Task: estimate the r²SCAN result for Nb4C2N [I4/mmm].
Answer: magnetic moment 0.00 μB per formula unit